Computed values

La$_{2}$HgH$_{2}$ (I4/mmm, tetragonal) by linear response in r²SCAN → λ$_{ep}$ 0.52
GdRhBe (Pnma, orthorhombic) by PBE → E$_{form}$ -0.55 eV/atom
CdTe: CdTe with 1 As and 3 Se added, and 3 Te removed, in charge state +1, structure 1084d6 by PBEsol → net change in energy since the start -0.17 eV
zinc-blende CdS (F-43m), at 6 GPa by LDA → calculated smallest direct gap 1.029 eV; vs measured: CdS (cubic, F-43m) at ambient pressure: band gap 2.5 eV (direct)